compound	space group	functional	result
hexagonal Cd₂Th	P6/mmm	PET-OMat-S (machine-learned potential)	unit cell volume (Z = 1) 78.07 Å³
Sn3N4	I-43d	GGA-PBEsol	unit cell volume (28 atoms) 409.9 Å³; volume per atom 14.64 Å³
rhombohedral PtN₂O₂	R3̄m	r2SCAN+D3(BJ)	unit cell volume (hexagonal axes, 15 atoms) 203.7 Å³
KLiSn4Cl10	I422	GGA-PBEsol	volume of the unit cell (32 atoms) 805.1 Å³